Simulation summary

## ordered PbS0.6Se0.4 [#71]
MACE-MPA-0 (machine-learned potential) results
lowest ω_opt(Γ) (< 0 if imaginary): -28.46 1/cm

## SrPdSn2Si [I4mm]
DFT-HSE06 results
lowest ω_opt(Γ) (< 0 if imaginary): 91.21 1/cm

## half-Heusler ScRhTe, biaxially strained by +1.5% in the (001) plane
rev-vdW-DF2 results
lowest ω_opt(Γ) (< 0 if imaginary): 163.3 1/cm

## zinc oxide (ZnO) [#156]
DFT-HSE06 results
lowest ω_opt(Γ) (< 0 if imaginary): 32.60 1/cm

## Ti2TaGe3 (titanium tantalum germanide) [#10]
MACE-MPA-0 (machine-learned potential) results
lowest ω_opt(Γ) (< 0 if imaginary): -33.75 1/cm

## LaCu2Ga2 [I4/mmm]
DFT-PBEsol results
lowest ω_opt(Γ) (< 0 if imaginary): 29.51 1/cm

## MgCu2In2S5 (magnesium copper indium sulfide) [#8], biaxially strained by +3% in the (010) plane
PET-OMAD-S+D3(BJ) (machine-learned potential) results
lowest ω_opt(Γ) (< 0 if imaginary): 44.58 1/cm

## In4GaAs3Sb2 [R3m], at 6 GPa
DFT-r2SCAN results
lowest ω_opt(Γ) (< 0 if imaginary): 22.41 1/cm

## Ti2CuAg3 [P-6m2], +1.5% biaxial strain in the (11-20) plane, other dimensions held
DFT-PBEsol results
lowest ω_opt(Γ) (< 0 if imaginary): 36.60 1/cm

## AuRhO2 [P63/mmc]
optB88-vdW results
lowest ω_opt(Γ) (< 0 if imaginary): 42.88 1/cm

## MgCd3S2Se2 [#160], biaxially strained by +1% in the (0001) plane
PET-OMat-S (machine-learned potential) results
lowest ω_opt(Γ) (< 0 if imaginary): 29.15 1/cm

## intermetallic Ni3Au3Ga2 [#47]
MACE-MPA-0 (machine-learned potential) results
lowest ω_opt(Γ) (< 0 if imaginary): 38.88 1/cm

## RaGa2H6 (radium gallium hydride) [#160]
DFT-PBEsol results
lowest ω_opt(Γ) (< 0 if imaginary): -231.3 1/cm
average high-frequency dielectric constant: 3.987
static refractive index n(0) averaged over directions: 1.997
birefringence n_∥ − n_⊥ relative to the optic axis: -0.082

## NiAs-type PtSn, biaxially strained by +1.5% in the (0001) plane
PET-OMat-S (machine-learned potential) results
lowest ω_opt(Γ) (< 0 if imaginary): 68.61 1/cm

## HfSnS2Te2 [#156]
HSE06+D3(BJ) results
lowest ω_opt(Γ) (< 0 if imaginary): 27.58 1/cm

## Cd2ZnS3 (cadmium zinc sulfide) [#156]
CHGNet 0.3.0 (machine-learned potential) results
lowest ω_opt(Γ) (< 0 if imaginary): 35.07 1/cm

## ScAgSSe [#8]
DFT-PBEsol results
lowest ω_opt(Γ) (< 0 if imaginary): 60.77 1/cm

## NaBaCdSb [P4/nmm]
DFT-r2SCAN results
lowest ω_opt(Γ) (< 0 if imaginary): 21.76 1/cm

## Nb2Si3C5 [P3m1]
MACE-MPA-0 (machine-learned potential) results
lowest ω_opt(Γ) (< 0 if imaginary): 71.33 1/cm

## CoMnO3 (cobalt manganese oxide) [#146]
DFT-r2SCAN results
remark: doubtful
lowest ω_opt(Γ) (< 0 if imaginary): 168.8 1/cm

## Mg2AlNbO6 (magnesium aluminum niobium oxide) [#225]
DFT-PBEsol results
lowest ω_opt(Γ) (< 0 if imaginary): -309.1 1/cm

## Pt3MgO6 [Cmmm]
DFT-r2SCAN results
lowest ω_opt(Γ) (< 0 if imaginary): 131.8 1/cm
average lattice thermal conductivity at room temperature: 31.59 W/m·K
Tr(κ_L)/3 at room temperature with zero isotopic mass variance: 32.05 W/m·K

## intermetallic HfRh2Fe [#123]
MACE-MPA-0 (machine-learned potential) results
remark: not the ground state
lowest ω_opt(Γ) (< 0 if imaginary): 97.23 1/cm

## In6AlAs6Sb [#160], constrained to the In6AlP6Sb lattice
DFT-r2SCAN results
lowest ω_opt(Γ) (< 0 if imaginary): 20.29 1/cm